Simulation summary

r2SCAN+rVV10 run on barium palladium gold antimonide BaPdAuSb2 (P2_1/m) finished: reflectance (λ = 450 nm) = 43 %, reflectance (λ = 550 nm) = 42 %, reflectance (λ = 633 nm) = 43 %, reflectance (λ = 650 nm) = 44 %
r2SCAN run on Ca2Sc4P3O2 (I4/mmm) finished: reflectance (λ = 450 nm) = 23 %, reflectance (λ = 550 nm) = 17 %, reflectance (λ = 633 nm) = 21 %, reflectance (λ = 650 nm) = 24 %
r2SCAN run on Hf6ZrNb (Amm2) finished: reflectance (λ = 450 nm) = 52 %, reflectance (λ = 550 nm) = 57 %, reflectance (λ = 633 nm) = 60 %, reflectance (λ = 650 nm) = 61 %
r2SCAN run on Mo-Ir compound MoIr3 (Pmmn) finished: reflectance (λ = 450 nm) = 65 %, reflectance (λ = 550 nm) = 63 %, reflectance (λ = 633 nm) = 62 %, reflectance (λ = 650 nm) = 63 %